Computed values

Formula; Space group; Method; Remark; Net magnetic moment per formula unit [μB]
Co2Si; I4/mmm, no. 139; DFT-r2SCAN; another spin order may be lower; 1.94
Fe4SbAs; Imma; DFT-r2SCAN; another spin order may be lower; 10.89
BiAgBa; P6_3/mmc, no. 194; r²SCAN+rVV10; -; 0.00
Pd7CdBrF15; P1, no. 1; r²SCAN0; -; 2.00